Computed values

compound; symmetry; case; functional; remark; result
SnBi6Se10; R-3m; -; r²SCAN+rVV10; -; "average volume of bismuth atoms by Bader partitioning 24.3 Å³; average volume of tin atoms by Bader partitioning 23.0 Å³; average volume of selenium atoms by Bader partitioning 32.0 Å³"
sulvanite-type VCu3Te4; -; negative charge carriers (e⁻); r²SCAN + SOC; The undoped crystal's own electrons and holes change the coefficient by 10 μV/K or more up to 10¹⁹ per cm³ at 600 K and up to 10²⁰ at 900 K, and the second set's often at heavier doping and lower temperature too. Those values, of which some even have their sign reversed, hang on the gap, and on giving electrons and holes the same relaxation time. r2SCAN usually makes a gap too narrow. HSE06 gives these bands a gap of 1.00 eV; "thermopower S with 1e+18 carriers/cm³ at 300 K -734 uV/K; thermopower S with 1e+19 carriers/cm³ at 300 K -536 uV/K; thermopower S with 1e+20 carriers/cm³ at 300 K -340 uV/K; thermopower S with 1e+21 carriers/cm³ at 300 K -157 uV/K"
ZnTi; Cmmm; -; DFT (LDA); doubtful: it includes the strain energy of another functional's geometry; ΔHf -0.22 eV atom⁻¹
amorphous Sb33Ge31Se36; -; -; r²SCAN+rVV10; a learned potential made the glass; "harmonic vibrational heat capacity per unit mass at 100 K 0.201 J/(g K); harmonic vibrational heat capacity per unit mass at 150 K 0.235 J/(g K); harmonic vibrational heat capacity per unit mass at 200 K 0.250 J/(g K); harmonic vibrational heat capacity per unit mass at 250 K 0.258 J/(g K); harmonic vibrational heat capacity per unit mass at 300 K 0.263 J/(g K); harmonic vibrational heat capacity per unit mass at 400 K 0.267 J/(g K)"
ordered CaMg1.5Zn0.5; P6_3/mmc; -; DFT-r2SCAN; -; V/N 25.7 A^3/atom
amorphous Si62Al38 oxide; -; -; r²SCAN+rVV10; a learned potential made the glass; "density 2.330 g/cm³; modulus of elasticity 74.213 GPa; average coordination number of the cations 4.059; mean bond length 1.673 Å; ΔEf -3.010 eV atom⁻¹"
CsLiTiO3; Cmcm; -; DFT-r2SCAN; -; conduction-band effective mass 2.00 m0
Pd2MgLi3H12; P-4m2; spin-orbit: if heavy; r²SCAN with the coupling to phonons; -; Sommerfeld coefficient γ (r2SCAN, SOC-corrected where applicable) 6.92 mJ/(mol K²)